DFT results

r2SCAN meta-GGA gives As replacing Si (site 3 of 7) in Si7 Sn5 (No. 25) (site fraction 1/14) a unit cell dimension a of 4.184 Å, a lattice parameter b of 4.208 Å, a length of lattice vector c of 17.69 Å, an average bond length at the dopant site (4 nearest neighbors) of 2.586 Å and a volume change per atom of 0.656 %.

r2SCAN meta-GGA predicts that Tl replacing Al in Ag1 Al1 Zr2 (No. 123) (site fraction 1/8) has a unit cell dimension a of 3.071 Å, a length of lattice vector c of 8.309 Å, an average bond length at the dopant site (12 nearest neighbors) of 3.057 Å and a volume change per atom of 1.211 %.

r2SCAN meta-GGA predicts that Cd1 Mg1 O4 V1 (No. 8) has a unit cell dimension a of 11.61 Å, a lattice parameter b of 3.168 Å, a length of lattice vector c of 5.068 Å, a ρ of 4.869 g/cc, a mean nearest-neighbor separation of 1.931 Å and a conventional-cell β of 113.0 degrees.

r2SCAN+D3(BJ) predicts that Al1 Cl1 Hg1 S1 (No. 156) has a unit cell dimension a of 3.590 Å and a length of lattice vector c of 9.270 Å.